DFT results

* epsilon-Pu (space group Im-3m): HISS (remark: not the ground state) density of states within about 0.2 eV of the Fermi level 1.455 states/eV per atom, spin polarisation near the Fermi level 63.38 %, largest spin moment on one atom 5.242 μB
* a-Ge0.7Er0.3O1.85 on a gallium nitride substrate: r²SCAN with hybrid band edges (remark: a learned potential made the glass; 4f levels left out) hole barrier 1.617 eV
* Co2PdPt8 (space group C2/m): r2SCAN mean Bader basin volume (Co) 9.8 Å³, mean Bader basin volume (Pd) 13.8 Å³, mean Bader basin volume (Pt) 16.0 Å³
* ZnGaF6 (space group R-3): r²SCAN shifted to the HSE06 gap refractive index at long wavelengths 2.43, electronic permittivity 5.91, birefringence at long wavelengths 1.144, birefringence at 589 nm 0.854, onset of direct absorption at 1 per μm 1.29 eV
* CsDy2CuS4 (space group Cmcm): r2SCAN energy of formation -1.91 eV per atom
* Sc4RhPd2Zn (space group R-3m): r2SCAN field gradient Vzz (Zn) 0.18 ×10²¹ V/m², field gradient's asymmetry (Zn) 0.00, quadrupole coupling size (Zn) 0.526 MHz, highest NQR line (Zn) 0.158 MHz
* β-GeSe2, (012) face, top layer Se (out of GeSe), then Ge, 2 Se (out of GeSe3), 2 Se, Se, 2 Ge, GeSe (out of GeSe3), Se, GeSe2, Ge (out of GeSe) and Se: r²SCAN+rVV10 tensile surface stress averaged over directions 0.0 N/m
* Cs2CeI4Br2 (space group C2/m): r²SCAN+rVV10 (remark: has imaginary modes; without LO-TO splitting) top optical phonon 208 cm⁻¹